Computed values

| compound | space group | method | result |
|---|---|---|---|
| NaPa(AsO4)2 | I-4m2 | r2SCAN meta-GGA | atomic volume 13.0 Å³ per atom |
| C6ON2S4F | Cmc21 | HSE06 hybrid DFT | largest sphere-integrated N moment magnitude 0.10 Bohr magnetons |
| LaNi<sub>2</sub>AsN | Cmcm, #63 | r2SCAN meta-GGA | real dielectric function ε<sub>1</sub>(633 nm) 0.06; Im(ε) at 633 nm 12 |
| C<sub>12</sub>H<sub>14</sub>CaN<sub>2</sub>O<sub>8</sub> | C2/m, #12 | r2SCAN+rVV10 | conduction-band mass along the layers 10 m0; conduction-band density-of-states effective mass 9.5 m0; electron effective density of states (Nc) at room temperature 7.4e+20 cm^-3; energy separation to the next conduction band 0.11 eV; valence-band hole effective mass 1.9 m0; m<sub>h</sub>* (∥ layers) 1.4 m0 |